Calculated properties

With r2SCAN+rVV10, we obtain for I4 La3 Na1 [No. 186] a unit cell volume of 532.5 Å³, a number of formula units Z of 2 and a volume per atom of 33.28 Å³. With DFT (PBEsol), we obtain for SrCa2Zn8Ga [R-3m] a unit cell volume (hexagonal axes, 36 atoms) of 665.2 Å³. With PET-OMat-S (machine-learned potential), we obtain for Hf2 Ni4 Sb4 Zr1 [No. 121] a unit cell volume of 444.5 Å³ and a number of formula units Z of 2. Calculations on ordered Sc2In0.5Ga0.5C [No. 187] with r2SCAN-L yield a unit cell volume of 142.8 Å³ and a number of atoms in the cell of 8. Calculations on Fe2NiP [I-4] with r2SCAN meta-GGA yield a unit cell volume of 355.7 Å³ and a number of atoms in the cell of 32. Calculations on Al4 Nb1 Ti1 [No. 6] with MACE-MPA-0 (machine-learned potential) yield a unit cell volume of 95.55 Å³ and a number of formula units Z of 1. With MACE-MPA-0 (machine-learned potential), we obtain for ordered Sn0.25Ge0.5Si0.25O2 [No. 6] a unit cell volume of 119.7 Å³, a number of atoms in the cell of 12 and a volume per atom of 9.975 Å³. Calculations on Au4 Sc1 Sn1 [No. 216] with PET-MAD-S 1.6 (machine-learned potential) yield a unit cell volume of 475.9 Å³ and a number of formula units Z of 4. Calculations on Ba1 S2 Zn1 [No. 62] with r2SCAN meta-GGA yield a unit cell volume of 397.9 Å³ and a number of formula units Z of 4. Calculations on Al1 Ru2 Ti3 [No. 123] with HSE06 hybrid DFT yield a unit cell volume of 88.15 Å³, a number of atoms in the cell of 6 and a volume per atom of 14.69 Å³. With PET-OMAD-S (machine-learned potential), we obtain for Hf4 In5 Mg1 [No. 123] a unit cell volume of 210.5 Å³ and a number of formula units Z of 1. Calculations on Ni1 O6 Si1 W1 [No. 149] with r2SCAN+U yield a unit cell volume of 83.70 Å³, a number of atoms in the cell of 9 and a volume per atom of 9.300 Å³. With r2SCAN+rVV10, we obtain for La1 Pd4 Zn2 [No. 139] a unit cell volume of 236.5 Å³ and a number of formula units Z of 2. With r2SCAN+rVV10, we obtain for C32H36Cl2N4O4Ru [No. 2] a unit cell volume of 733.1 Å³ and a number of formula units Z of 1. Calculations on yttrium oxyiodide (YOI) [No. 129] with PBE+D3(BJ) yield a unit cell volume (6 atoms) of 139.6 Å³ and a volume per atom of 23.26 Å³. Calculations on Bi4 Ge3 Te9 [No. 166] with r2SCAN+rVV10 yield a unit cell volume (hexagonal axes) of 1516 Å³, a number of atoms in the cell of 48 and a volume per atom of 31.58 Å³. With DFT (PBEsol), we obtain for spinel cadmium chromite [No. 227] a unit cell volume (56 atoms) of 632.7 Å³. Calculations on C1 Nb1 Si1 W1 [No. 25] with DFT-LDA yield a unit cell volume of 52.93 Å³ and a number of formula units Z of 1. Calculations on Ag1 F6 Na2 Sc1 [No. 146] with r2SCAN meta-GGA yield a unit cell volume (hexagonal axes) of 424.8 Å³, a number of atoms in the cell of 30 and a volume per atom of 14.16 Å³. Calculations on Cu1 O2 Sn1 [No. 99] with PBE+D3(BJ) yield a unit cell volume (4 atoms) of 60.61 Å³. With r2SCAN+rVV10, we obtain for Ba2 P7 Te1 [No. 12] a unit cell volume (Z = 4) of 1084 Å³. With MACE-MPA-0 (machine-learned potential), we obtain for TaMo2N3 [R32] a unit cell volume (hexagonal axes) of 184.9 Å³, a number of atoms in the cell of 18 and a volume per atom of 10.27 Å³. With DFT-LDA, we obtain for hydrogen iodide (HI) [No. 62] a unit cell volume (8 atoms) of 190.9 Å³. Calculations on ordered Zr0.5Ti0.5AsTe [No. 44] with PET-OMAD-S (machine-learned potential) yield a unit cell volume (12 atoms) of 253.4 Å³.